Calculated properties

With HISS, we obtain for HfTiNi2Ge2 in R3m a volume of the conventional unit cell (hexagonal axes) of 276.8 Å³, a number of formula units Z of 3 and a volume per atom of 15.38 Å³.

With DFT (PBE), we obtain for TiRu2Be in Fm-3m a volume of the conventional unit cell (16 atoms) of 206.2 Å³.

With PET-OMAD-S+D3(BJ) (machine-learned potential), we obtain for Ag2HgGeSSe3 in Cm a volume of the conventional unit cell (16 atoms) of 381.3 Å³.

With LAK, we obtain for RbS3Br in R3m a volume of the conventional unit cell (hexagonal axes, Z = 3) of 505.7 Å³.

Calculations on BaRh2Sb2 in I4/mmm with DFT-LDA yield a volume of the conventional unit cell (10 atoms) of 236.3 Å³.

With DFT (PBEsol), we obtain for Hf2MnCo in I4/mmm a volume of the conventional unit cell (Z = 2) of 119.5 Å³ and a volume per atom of 14.94 Å³.

Calculations on Zn3InAlS6 in R3 with hybrid DFT (HSE06) yield a volume of the conventional unit cell (hexagonal axes, Z = 3) of 720.3 Å³.

With DFT (PBE), we obtain for Sr2Ca2Sb2O in Imm2 a volume of the conventional unit cell (Z = 2) of 402.9 Å³ and a volume per atom of 28.78 Å³.

With DFT (PBE), we obtain for WCuB in Cmcm a volume of the conventional unit cell (Z = 4) of 133.4 Å³.

With DFT (r2SCAN), we obtain for B3P2Sb in P3m1 a volume of the conventional unit cell (Z = 2) of 165.1 Å³.

With DFT (r2SCAN), we obtain for MgAg2GeSe4 in I-42m a volume of the conventional unit cell of 413.5 Å³, a number of atoms in the cell of 16 and a volume per atom of 25.84 Å³.

Calculations on Ta8Rh in I4/mmm with DFT (r2SCAN) yield a volume of the conventional unit cell of 314.3 Å³, a number of formula units Z of 2 and a volume per atom of 17.46 Å³.

Calculations on KEuO2 in R-3m with DFT (r2SCAN) yield a volume of the conventional unit cell (hexagonal axes, 12 atoms) of 202.3 Å³.

Calculations on NiRhPt2 in I4/mmm with DFT (r2SCAN) yield a volume of the conventional unit cell of 111.5 Å³, a number of atoms in the cell of 8 and a volume per atom of 13.94 Å³.

Calculations on Na2BeI4 in P2_1 with r2SCAN+rVV10 yield a volume of the conventional unit cell (Z = 2) of 459.6 Å³.

Calculations on SrCa2F6 in I4/mmm with r2SCAN+rVV10 yield a volume of the conventional unit cell of 254.5 Å³ and a number of formula units Z of 2.

Calculations on Mg2MoSe3 in P4/nmm with r2SCAN+rVV10 yield a volume of the conventional unit cell of 251.5 Å³ and a number of atoms in the cell of 12.

With rev-vdW-DF2, we obtain for barium nitride (Ba3N2) in R-3m a volume of the conventional unit cell (hexagonal axes) of 430.2 Å³ and a number of formula units Z of 3.

With GFN1-xTB (tight binding), we obtain for Ga4N3As in Pmm2 a volume of the conventional unit cell of 121.7 Å³ and a number of atoms in the cell of 8.

With hybrid DFT (HSE06), we obtain for Ti2V in Cmcm a volume of the conventional unit cell (12 atoms) of 188.6 Å³.

Calculations on Cs2Ag3TlP2 in R3m with r2SCAN+rVV10 yield a volume of the conventional unit cell (hexagonal axes, 24 atoms) of 677.3 Å³.

With hybrid DFT (HSE06), we obtain for Al2VO5 in Cmcm a volume of the conventional unit cell of 319.4 Å³, a number of formula units Z of 4 and a volume per atom of 9.980 Å³.

Calculations on Ti4Ru3Pd in Pmmm with DFT (r2SCAN) yield a volume of the conventional unit cell of 117.5 Å³, a number of formula units Z of 1 and a volume per atom of 14.69 Å³.

With PET-OMat-S (machine-learned potential), we obtain for YBaCuMnO5 in P4mm a volume of the conventional unit cell (9 atoms) of 119.2 Å³.

Calculations on Cu12Mo3O16(SO4)5 in Pm with DFT (r2SCAN) yield a volume of the conventional unit cell of 669.8 Å³ and a number of atoms in the cell of 56.

With DFT (r2SCAN), we obtain for YSc2S4 in Cmcm a volume of the conventional unit cell (Z = 4) of 568.1 Å³.

Calculations on ZrPt2Zn in P4/mmm with hybrid DFT (HSE06) yield a volume of the conventional unit cell (4 atoms) of 65.23 Å³ and a volume per atom of 16.31 Å³.

Calculations on calcium plumbate (Ca2PbO4) in Fd-3m with DFT (r2SCAN) yield a volume of the conventional unit cell of 846.2 Å³, a number of atoms in the cell of 56 and a volume per atom of 15.11 Å³.

Calculations on tetragonal cesium superoxide with SevenNet-l3i5 (machine-learned potential) yield a volume of the conventional unit cell of 146.7 Å³ and a number of formula units Z of 2.

With TM, we obtain for SrHfP2O8 in P-3m1 a volume of the conventional unit cell of 165.1 Å³, a number of atoms in the cell of 12 and a volume per atom of 13.76 Å³.

Calculations on Pu(IO3)4 in P4_2/n with r2SCAN+rVV10 yield a volume of the conventional unit cell (34 atoms) of 502.5 Å³.

With PET-OMat (a learned potential that was trained on PBE), at its own relaxed structure and not DFT's, we obtain for Y5Pb3 in P6_3/mcm a volume of the conventional unit cell (Z = 2) of 473.3 Å³ and a volume per atom of 29.58 Å³.